Computed values

Compound; Symmetry; System; Method; Ratio of the best axis's peak power factor with electrons at 300 K by AMSET to the worst axis's at that doping; Peak figure of merit with electrons at 300 K for an assumed lattice; Electrons' deformation potential [eV]; Electronic permittivity, as AMSET was given it; Static permittivity, as AMSET was given it; Polar phonon's effective energy [meV]
Zn2GeSiN4; I-4; temperature: 300, carriers: electrons, doping: 19; r²SCAN; 1.0; 0.15; 6.9; 5.2; 9.7; 79